DFT results

compound  space group  functional  result
Li2LaBiTe4  P2/m  HSE  conventional cell volume (Z = 1) 243.7 Å³
lithium chloride  P4/nmm  optB86b-vdW  conventional cell volume 76.08 Å³; number of atoms in the cell 4; volume per atom 19.02 Å³
δ′-dititanium nitride  -  DFT-LDA  conventional cell volume 144.5 Å³; number of formula units Z 4
Cu₂MgS₂  P-3m1  HSEsol  conventional cell volume 76.05 Å³; number of formula units Z 1
Zn₂CdPb  F-43m  PET-OMat-S (machine-learned potential)  conventional cell volume 358.5 Å³; number of formula units Z 4
γ-FeO(OH)  Cmc21  r2SCAN+U+rVV10  conventional cell volume (16 atoms) 147.4 Å³
magnesium oxide  -  PET-OMAD-S+D3(BJ) (machine-learned potential)  conventional cell volume 73.10 Å³; number of formula units Z 4
BaAl₂Ti₂O₈  P-3  r²SCAN  conventional cell volume (Z = 1) 212.7 Å³; volume per atom 16.36 Å³
Ti₂NbRu₃  P4/mmm  GGA-PBEsol  conventional cell volume 87.15 Å³; number of formula units Z 1
Cs₂MoCl₄IBr  I4mm  r²SCAN  conventional cell volume (18 atoms) 605.9 Å³
MgYCuAsP  Cm  MACE-MPA-0 (machine-learned potential)  conventional cell volume 400.5 Å³; number of formula units Z 4; volume per atom 20.02 Å³
Ca₃Ga₄O₉  Cmm2  r2SCAN0  conventional cell volume (Z = 6) 1261 Å³; volume per atom 13.14 Å³